Within r2SCAN+rVV10, Li4La5C2 (I4/mmm, #139) is found to have a D_calc of 4.68 g/cm^3 and a cohesive energy of 3.81 eV per atom. Within rev-vdW-DF2, InSiTe3 (P-31m, #162) is found to have a D_calc of 5.59 g/cm^3 and an energy above the lowest-energy combination of other phases of -50 meV atom⁻¹. Within PBE, Ba4CdSn6 (P-6m2, #187) is found to have a D_calc of 5.56 g/cm^3, an energy above the lowest-energy combination of other phases of 40 meV atom⁻¹, a cohesive energy of 3.06 eV per atom and a DOS at the Fermi level of 0.53 per eV per atom. Within r2SCAN, LiBeSb (F-43m) is found to have a D_calc of 4.50 g/cm^3, an energy above the lowest-energy combination of other phases of -9 meV atom⁻¹ and a cohesive energy of 2.98 eV per atom.